DFT results

MgAs2 (I4122), (211) surface, ending in half a plane of As over MgAs and, on the other side, ending in half a plane of As over Mg / DFT (r2SCAN) / surface energy γ̄ (mean of top and bottom surfaces): 0.71 J m-2 / E − E_VBM of occupied surface states: 0.59 eV / onset of empty surface states below the bulk CB edge: 0.45 eV / isotropic part of the mean tensile surface stress: 0.4 N/m
VNi4Cu3 (I4/mmm) / DFT (r2SCAN) / imaginary dielectric function ε2 (interband only) at 0.5 eV: 56 / imaginary dielectric function ε2 (interband only) at 0.75 eV: 71 / imaginary dielectric function ε2 (interband only) at 1 eV: 61 / imaginary dielectric function ε2 (interband only) at 1.25 eV: 65 / imaginary dielectric function ε2 (interband only) at 1.5 eV: 61 / imaginary dielectric function ε2 (interband only) at 2 eV: 30
SrCm2F8 (No. 12) / DFT (r2SCAN) / magnitude of the Cm spin magnetic moment with spin-orbit coupling: 6.26 μ_B
K2USn2S6 (No. 12) / r2SCAN+rVV10 / formation energy relative to the convex hull: 70 meV atom⁻¹ / E_coh: 4.15 eV/atom / density ρ: 3.99 g/cm^3 / formation energy per atom including spin-orbit coupling: -1.140 eV/atom
BiAuO2 (No. 11), temperature: 300 K / r2SCAN+rVV10 / phonon thermal conductivity along the a axis: 6.2 W/m-K / κL along b: 5.4 W/m-K / lattice thermal conductivity κl in the c direction: 3.8 W/m-K
Y2S3 (Pnma) / DFT (r2SCAN) / formation enthalpy: -2.4 eV/atom [experimental value: Y2S3 (P21/m): formation enthalpy -1180 kJ/mol (298 K)]
HfWTi2C4 (No. 47) / PET-OMat-S (machine-learned potential) (remark: without LO-TO splitting) / top zone-centre optical mode: 709 cm⁻¹
Sb3AlN3P (No. 156), keeping the In3AlN3P lattice / DFT (r2SCAN) (remark: without LO-TO splitting) / top zone-centre optical mode: 575 cm⁻¹
ScF3(110) (Pm-3m) on BaSnO3(110) (Pm-3m), coincidence cell 2 / r2SCAN+rVV10 / work of separation (WoS): 2.26 J m-2 / shortest interatomic distance across the interface: 1.93 Å / interface dipole potential step ΔV: 2.22 eV
Tl4SiS4 (No. 9) / HSEsol, of the electrons alone, at long wavelengths / refractive index anisotropy (Δn): 0.134 / refractive index: 2.618
C28H22N8O6 (No. 2) / r2SCAN with spin–orbit coupling / spin splitting of the valence band: 0.00 meV / valence-band linear Rashba/Dresselhaus spin-splitting coefficient: 0.00 eV Å / CB spin splitting: 0.00 meV / CB spin-splitting coefficient α: 0.00 eV Å
SrY5P2S4 (No. 164) / DFT (r2SCAN) / lowest principal plasma energy: 2.46 eV / middle principal plasma frequency normalised by the highest: 1 / planar-surface αs: 45 % / visible light transmission (VLT) at 10 nm film thickness: 90 % / plasmonic figure of merit −ε′/ε″ at 633 nm: 0.00 / spectral reflectance at 633 nm: 17 %
GaTaO4 (No. 65) / DFT (r2SCAN) / electronic contribution to the dielectric constant: 4.68 / ionic part of the relative permittivity: 38.8 / refractive index: 2.16 / refractive index anisotropy (Δn): 0.295 / sub-gap reflectivity R: 0.135 / electronic polarizability: 8.58 Å³ per formula unit
La2NiRh (No. 38) / DFT (r2SCAN) / real part ε1 of the complex permittivity for 633 nm light: 1.1 / imaginary part of the relative permittivity at 633 nm: 27
FeRh4Pt (No. 123) / DFT (r2SCAN) / second-order elastic constant C11: 450 GPa / second-order elastic constant C12: 117 GPa / second-order elastic constant C13: 195 GPa / second-order elastic constant C33: 363 GPa / second-order elastic constant C44: 152 GPa / second-order elastic constant C66: 95.0 GPa
Li6CoCl8 (No. 225) / r2SCAN+U / mean combined spin moment of each Co atom and the polarization it induces: 3 μ_B
HfO2 (No. 136), temperature: 300 / Boltzmann equation in PET-MAD, on a structure that the potential relaxed and DFT didn't / mean lattice thermal conductivity κL at 300 K (BTE, machine learning potential): 25.03 W/m-K / κL along the highest-κL direction (BTE, MLIP, 300 K): 31.18 W/m-K / κL along the lowest-κ direction at 300 K (MLIP, BTE): 21.96 W/m-K / lattice thermal conductivity anisotropy ratio κ_max/κ_min at 300 K (BTE, machine-learned potential): 1.42 / MLIP-BTE average κ_lat at 300 K with no isotope scattering: 25.18 W/m-K / average fractional linewidth Γ/ω at T = 300 K from the phonon BTE with an ML potential: 1.41 % [experimental value: HfO2 (phase not stated): thermal conductivity 1.14 W/(m K) (298 to 698 K)]
LaLu3S6 (P21/m) / DFT (r2SCAN) / electron mass parallel to the b-axis: 0.42 m_0 / me* (9° from [101]): 0.81 m_0 / me* (11° from [10−1]): 1.3 m_0
NbV3O10 (P-4m2), holes / HSE06 with spin–orbit coupling / peak thermoelectric power factor per relaxation time at 300 K: 6.1 ×10¹⁰ W/(m K² s) / peak thermoelectric power factor per relaxation time at 600 K: 14 ×10¹⁰ W/(m K² s) / peak thermoelectric power factor per relaxation time at 900 K: 20 ×10¹⁰ W/(m K² s)
SmRh3B (No. 221) / DFT (r2SCAN) / abs. cross section per particle volume (small sphere in water, 400–700 nm): 10 μm²/μm³ / abs. cross section per particle volume (small sphere in water, 700–1350 nm): 3.6 μm²/μm³
NiSi (Pmmn) / DFT (r2SCAN) / superconducting Tc for a Coulomb pseudopotential of 0.10: 0.00 K / superconducting Tc for a Coulomb pseudopotential of 0.16: 0.00 K
Y2Mo3O12 (No. 113), native Y interstitial (Y_i), Δμ at the growth limit of lowest defect ΔHf / r2SCAN with HSE06 band edges / E_form (EF at midgap): 0.23 eV
elpasolite Cs2AgBiBr6 / r2SCAN+rVV10 / formation enthalpy: -1.3 eV/atom
La4PtGa (P21/m) / DFT (r2SCAN) / ħω_p: 2.32 eV / √⟨v_F²⟩: 2.64 ×10⁵ m/s / product of electrical resistivity ρ and carrier mean free path λ: 25.9 ×10⁻¹⁶ Ω m² / ωp,min: 2.09 eV / maximum plasma frequency: 2.68 eV / resistivity–mean free path product along the best axis: 20.2 ×10⁻¹⁶ Ω m²